First-principles data

- Nb20C15O4 [P2/m]: r2SCAN unit cell volume 474.6 Å³, number of atoms in the cell 39
- rhombohedral AuGaS2 [R-3m]: r2SCAN unit cell volume (hexagonal axes) 241.9 Å³, number of atoms in the cell 12, volume per atom 20.16 Å³